{"formula": "cubic BeSe(110) grown on cubic ZnS(110)", "xc": "hybrid DFT (HSE06)", "remark": "this method missed its lab check", "conduction band offset (film relative to the substrate) [eV]": 0.40}